SnGe₂S₄O₂ (No. 1) / MACE-MPA-0+D3(BJ) (machine-learned potential) / cell volume V (9 atoms) 191.2 Å³
niobium nickel silicide Nb₁₀NiSi₅ (No. 97) / r²SCAN / cell volume V 512.6 Å³ / number of atoms in the cell 32
Au₂ZnGeSe₄ (No. 82) / PBEsol / cell volume V 384.7 Å³ / number of formula units Z 2
α-tin monoxide (No. 129) / rev-vdW-DF2 / cell volume V (4 atoms) 71.65 Å³
Li2InGaS4 (I-4) / HSE06 / cell volume V (16 atoms) 342.5 Å³
ordered Cd₀.₈Hg₀.₂Se (No. 119) / Stillinger-Weber (force field) / cell volume V 555.5 Å³ / number of atoms in the cell 20 / volume per atom 27.77 Å³
thulium oxysulfide (No. 164) / PET-OMat-S (machine-learned potential) / cell volume V 79.18 Å³ / number of atoms in the cell 5 / volume per atom 15.84 Å³
AlW₃ intermetallic (No. 71) / PBEsol / cell volume V 123.0 Å³ / number of atoms in the cell 8 / volume per atom 15.38 Å³
tetragonal potassium azide (No. 140) / LDA / cell volume V 236.2 Å³ / number of atoms in the cell 16
cubic perovskite calcium titanate / PBEsol / cell volume V 56.72 Å³ / number of formula units Z 1
CdS2O6F2 (P-3) / r2SCAN+D4 / cell volume V (11 atoms) 159.8 Å³
calcium zinc nitride CaZn₂N₂ (No. 164) / r²SCAN / cell volume V (Z = 1) 61.25 Å³ / volume per atom 12.25 Å³